- high-temperature barium metasilicate: r²SCAN unit-cell volume 321.5 Å³, number of atoms in the cell 20
- 3C-SiC in F-43m: r²SCAN unit-cell volume 82.67 Å³, number of atoms in the cell 8
- CsRbLi4I6 in C2/m, #12: r²SCAN unit-cell volume (24 atoms) 880.4 Å³
- RhClI2 in C2/m, #12: optB88-vdW unit-cell volume 494.2 Å³, number of formula units Z 4